formula & space group & method & result \\
\hline
BaAs & #189 & r2SCAN+rVV10 & root-mean-square displacement of Ba along one axis at 0 K 0.041 Å; root-mean-square displacement of As along one axis at 0 K 0.047 Å \\
FeTaO4 & #13 & r2SCAN+U & root-mean-square displacement of Fe along one axis at 0 K 0.038 Å; root-mean-square displacement of Ta along one axis at 0 K 0.027 Å; root-mean-square displacement of O along one axis at 0 K 0.053 Å \\
Sc2CrIr5B2 & #127 & DFT (r2SCAN) & root-mean-square displacement of Sc along one axis at 0 K 0.042 Å; root-mean-square displacement of Cr along one axis at 0 K 0.038 Å; root-mean-square displacement of Ir along one axis at 0 K 0.027 Å; root-mean-square displacement of B along one axis at 0 K 0.058 Å \\
Mn2VSe6 & C2/m & r2SCAN+rVV10 & root-mean-square displacement of Mn along one axis at 0 K 0.044 Å; root-mean-square displacement of V along one axis at 0 K 0.051 Å; root-mean-square displacement of Se along one axis at 0 K 0.043 Å \\